Computed values

We ran r2SCAN on rhombohedral Na₃Y₃HfS₈ (No. 166) and found that its volume of the unit cell (hexagonal axes, Z = 3) is 1062 Å³ and its volume per atom is 23.61 Å³.
We ran r2SCAN+rVV10 on trigonal Sn₄SeS₇ (No. 156) and found that its cell volume is 282.2 Å³ and its number of formula units Z is 1.
When triclinic Cs₂Rb₂Ag₃AuS₂Se₂ (No. 1) is calculated with PET-MAD-S 1.6 (machine-learned potential), the unit-cell volume (12 atoms) is 444.3 Å³ and the volume per atom is 37.03 Å³.
We ran PBEsol on Heusler VFe₂Al and found that its conventional cell volume is 179.4 Å³ and its number of formula units Z is 4.
We ran r2SCAN on triclinic Na₃LiTcO₅ (No. 2) and found that its volume of the unit cell is 222.2 Å³ and its number of atoms in the cell is 20.
When tetragonal SrRu₂Ge₂ (No. 139) is calculated with SOGGA, the unit cell volume is 185.4 Å³ and the number of formula units Z is 2.
We ran SevenNet-0 (machine-learned potential) on tetragonal YbSb₂O₄Cl (No. 123) and found that its unit cell volume (Z = 1) is 123.1 Å³ and its volume per atom is 15.39 Å³.
We ran LDA on Ga2AlAsSb2 (P3m1) and found that its volume of the conventional unit cell is 157.2 Å³, its number of formula units Z is 1 and its volume per atom is 26.20 Å³.
When TiPdAuAl (F-43m) is calculated with r2SCAN, the volume of the conventional unit cell (Z = 4) is 251.4 Å³ and the volume per atom is 15.71 Å³.
We ran PBEsol on trigonal Ta₂MoSi₂C₅ (No. 156) and found that its conventional cell volume (20 atoms) is 244.5 Å³.
When orthorhombic NbCo₆Ni₅ (No. 65) is calculated with SevenNet-l3i5 (machine-learned potential), the unit cell volume (24 atoms) is 274.8 Å³ and the volume per atom is 11.45 Å³.
We ran LDA on GaAlPSb (Pmm2) and found that its volume of the unit cell is 95.15 Å³ and its number of formula units Z is 1.
When tetragonal Rb₂CuFeCl₆ (No. 139) is calculated with HSE06, the conventional cell volume (Z = 2) is 505.8 Å³.
We ran r2SCAN on cubic Ca₃SbN (No. 221) and found that its volume of the unit cell (5 atoms) is 113.8 Å³.
We ran PET-MAD-S 1.6 (machine-learned potential) on orthorhombic Cu₂HgGeSe₂Te₂ (No. 38) and found that its volume of the unit cell (32 atoms) is 830.6 Å³.
When hexagonal ZrMoC₂ (No. 194) is calculated with r2SCAN, the conventional cell volume (8 atoms) is 91.36 Å³ and the volume per atom is 11.42 Å³.